Compound, Symmetry, Functional, Remark, Result
hexagonal diamond Sn, P63/mmc, DFT (PBEsol), -, unit-cell volume 139.8 Å³; number of atoms in the cell 4
AlFeO3, No. 167, DFT (PBEsol), doubtful, "unit-cell volume (hexagonal axes, Z = 6) 264.7 Å³"
Sr2ZrSnO6, P4/mbm, SevenNet-l3i5 (machine-learned potential), -, unit-cell volume 281.7 Å³; number of formula units Z 2
Y3NiSb3, No. 156, DFT (r2SCAN), -, unit-cell volume 184.2 Å³; number of atoms in the cell 7
Y6ScInN8, No. 10, DFT (PBEsol), -, unit-cell volume (16 atoms) 219.1 Å³
rock-salt NbC, Fm-3m, LAK, -, unit-cell volume 91.88 Å³; number of atoms in the cell 8
Pd12Pt3Al, No. 123, DFT (r2SCAN), -, unit-cell volume (16 atoms) 237.8 Å³
Pt3In, I4/mmm, SOGGA, -, unit-cell volume 126.8 Å³; number of atoms in the cell 8